DFT results

Formula & Symmetry & Theory & Remark & Result \\
\hline
CdHgSSe & P3m1 & Stillinger-Weber (force field) & - & cell volume 211.2 Å³; number of atoms in the cell 8 \\
WAlSe$_{3}$S & #38 & HSE06 hybrid DFT & - & cell volume 261.0 Å³; number of atoms in the cell 12 \\
Sr3NCl3 & Pm-3m & GGA-PBEsol & - & cell volume (7 atoms) 181.3 Å³ \\
CdSc3N & Pm-3m & r2SCAN meta-GGA & - & cell volume 88.39 Å³; number of formula units Z 1 \\
YWN$_{3}$ & #33 & HSEsol & - & cell volume (Z = 4) 233.8 Å³ \\
MoPt3SSe4Te3 & Pm & rev-vdW-DF2 & - & cell volume (Z = 1) 267.4 Å³ \\
platinum silicide & #186 & GGA-PBEsol & - & cell volume (Z = 2) 75.26 Å³ \\
ThPSe & P4/nmm & r2SCAN meta-GGA & - & cell volume (Z = 2) 140.8 Å³ \\
FeSi-type PtAl & - & GGA-PBEsol & - & cell volume 115.8 Å³; number of formula units Z 4 \\
EuMg5 & Cmmm & r2SCAN meta-GGA & not the ground state & cell volume 304.0 Å³; number of formula units Z 2 \\
CdB$_{4}$Ge & #47 & GGA-PBEsol & - & cell volume (Z = 1) 63.10 Å³ \\
NaYSe$_{2}$ & #166 & r2SCAN+rVV10 & - & cell volume (hexagonal axes) 301.9 Å³; number of formula units Z 3 \\